crystal  functional  remark  result  experimental value
Pm3̄m BaMoO₃ (100)/I4̄3m Li₃NbO₄ (100) interface  r2SCAN+rVV10  this method failed a lab check: work of separation  W_sep 2.10 J m⁻²  -
Rh (111)–InTaO₄ (010) interface  r2SCAN+rVV10  this method failed a lab check: a work of adhesion's change between two substrates  W_sep 1.50 J m⁻²; effective work of adhesion min(W_sep, 2γ_metal) 1.50 J m⁻²; wetting angle 116 °  -
P3̄m1 PtS₂ (0001)/P6₃mc GaN (101̄0) interface  r2SCAN+rVV10  -  W_sep 0.49 J m⁻²; shortest interfacial contact distance 1.82 Å; interfacial dipole shift 1.08 eV  -
F4̄3m AlP (110)/Pmn2₁ AgCd₂GaS₄ (100) interface  r2SCAN+rVV10  -  W_sep 0.98 J m⁻²; shortest interfacial contact distance 2.17 Å; interfacial dipole shift -0.03 eV  -
I4/mmm TiH₂ (101)/Ima2 Ca₂Al₂O₅ (110) interface  r2SCAN+rVV10  this method failed a lab check: work of separation  W_sep 0.992 J m⁻²  -
Fm-3m CaTe(100) on P42/mnm SnO2(100)  r2SCAN+rVV10  -  W_sep 0.62 J m⁻²; shortest interfacial contact distance 2.33 Å; interfacial dipole shift -1.10 eV  -
P6₃/mmc WB₂ (0001)/Pm3̄m LaPb₃ (111) interface  r2SCAN+rVV10  -  W_sep 2.64 J m⁻²; shortest interfacial contact distance 2.78 Å; work function difference (WB₂ minus LaPb₃) 1.20 eV  -
Pm3̄n W (111)/P3̄m1 PdTe₂ (0001) interface  r2SCAN+rVV10  -  W_sep 3.21 J m⁻²; shortest interfacial contact distance 2.65 Å; work function difference (W minus PdTe₂) -0.341 eV  -
P63/mmc ZrNi3(0001) on Im-3m Ta(111)  r2SCAN+rVV10  -  W_sep 4.27 J m⁻²; shortest interfacial contact distance 2.41 Å; work function difference (ZrNi₃ minus Ta) 0.742 eV  -
Ce (111)–Ta₂C (011̄1) interface  r2SCAN+rVV10  -  W_sep 3.24 J m⁻²; effective work of adhesion min(W_sep, 2γ_metal) 2.87 J m⁻²; wetting angle 0 °; equilibrium interface separation deq 2.52 Å  -
Au (001)–WO₃ (010) interface  r2SCAN+rVV10  this method failed a lab check: a work of adhesion's change between two substrates  W_sep 0.46 J m⁻²; effective work of adhesion min(W_sep, 2γ_metal) 0.46 J m⁻²; wetting angle 132 °  -
Fm-3m MgS(100) on Ia-3 Y2O3(110)  r2SCAN+rVV10  -  W_sep 0.771 J m⁻²; shortest interfacial contact distance 2.01 Å; interfacial dipole shift 1.34 eV  -
P6₃/mmc Cr₂AlC (0001)/I4₁/amd Zr₉S₂ (101) interface  r2SCAN+rVV10  -  W_sep 3.92 J m⁻²; shortest interfacial contact distance 2.47 Å; work function difference (Cr₂AlC minus Zr₉S₂) 1.32 eV  -
Fd3̄m La₂Zr₂O₇ (110)/P2₁3 FeSi (110) interface  r2SCAN+rVV10  -  W_sep 1.05 J m⁻²; shortest interfacial contact distance 1.65 Å; interfacial dipole shift -2.10 eV  -
Ta(110) on ZrO2(100) (polar orthorhombic hafnia structure)  r2SCAN+rVV10  this method failed a lab check: a work of adhesion's change between two substrates  W_sep 2.67 J m⁻²; effective work of adhesion min(W_sep, 2γ_metal) 2.67 J m⁻²; wetting angle 94 °  -
Au (111)–anatase-type TiO₂ (001) interface  r2SCAN+rVV10  this method failed a lab check: a work of adhesion's change between two substrates  W_sep 0.68 J m⁻²; effective work of adhesion min(W_sep, 2γ_metal) 0.68 J m⁻²; wetting angle 116 °  Au on TiO2: work of adhesion = 0.54 J/m² ((110) face, solid metal particles, ultrahigh vacuum, GISAXS particle shape)